First-principles data

compound, symmetry, method, result
AgAuIn2Pd2, P3m1, PET-OMat-S (machine-learned potential), cell volume 108.2 Å³; number of atoms in the cell 6
IrLu3, Pnma, r2SCAN+rVV10, cell volume 386.1 Å³; number of formula units Z 4
La2Mg4PdPt, Amm2, r2SCAN, cell volume (Z = 2) 377.8 Å³
Al2BaGa3Zn2, Cm, PBEsol, cell volume 312.6 Å³; number of atoms in the cell 16; volume per atom 19.54 Å³